Simulation summary

Formula & Space group & Method & Result \\
\hline
Er5Sb3 & Pnma & r²SCAN+rVV10 & mean atoms-in-molecules (AIM) charge on Er 1.20 e; mean atoms-in-molecules (AIM) charge on Sb -1.96 e \\
ordered Ba0.6Sr0.4TiO3 & C2/m & vdW-DF3-opt2 & average volume per atom 12 Å3/atom \\
NbCe3O6Cl3 & P6_3/m & r²SCAN+U & elastic modulus c11 162 GPa; elastic modulus c12 73.1 GPa; elastic modulus c13 50.8 GPa; elastic modulus c33 235 GPa; elastic modulus c44 48.1 GPa \\
NH4CsF2 & Pnma & DFT-r2SCAN & modulus of elasticity in shear 8.3 GPa; E 21.6 GPa; negative ratio of transverse to axial strain 0.30; volumetric mass density 3.10 g/cm^3; bulk modulus under hydrostatic loading 17.5 GPa; universal anisotropy index (5G_V/G_R + K_V/K_R − 6) 0.18 \\